Computed values

crystal & symmetry & system & theory & remark & result \\
\hline
VRhIr & Cmcm & - & r²SCAN & - & states at the Fermi level 0.97 per eV per atom \\
SrAuAl$_3$ & I4mm & - & r²SCAN & - & shear modulus 41.3 GPa; Young's modulus 104 GPa; Poisson ratio 0.26; density 5.67 g/cm³; hydrostatic bulk modulus 73.2 GPa; universal anisotropy index 0.35 \\
Mg3IrPd2In3 & P-62m & - & r²SCAN & - & states at Fermi level with spin-orbit coupling 0.34 per eV per atom \\
Ta$_2$VO$_6$ & P4$_2$/mnm & Ni on the vanadium site (Ni$_{V}$), 1 in every 4 substituted & HSE & not the ground state & theoretical widest gap near the Fermi level 1.522 eV; theoretical gap between filled and empty levels 1.522 eV; net spin moment of the cell 11 μB; largest spin moment on one atom 2.336 μB \\
amorphous Al$_{28.57}$Mg$_{14.29}$O$_{57.14}$ & - & - & r2SCAN+rVV10 & a learned potential made the glass & density 3.02 g/cm³ \\
InYAl2N4 & P3m1 & Ti substituting for Al (site 1 of 2), under +3% of biaxial strain in the (0001) plane (on the ordered crystal's own axes), 1 in 8 & mBEEF & doubtful: the moment doesn't fit the electron count, so bands are partly filled on this k-mesh & net spin moment of the cell 0.655 μB; largest spin moment on one atom 0.332 μB \\
C$_{13}$H$_{21}$NaO$_4$ & P1 & - & r2SCAN with spin–orbit coupling & - & valence spin splitting 0.00 meV; conduction spin splitting 0.00 meV \\
Ni$_4$Cu$_3$Si & I4/mmm & - & r2SCAN+rVV10 & - & work of adhesion to sapphire(0001) by r2SCAN+rVV10 1.79 J/m² \\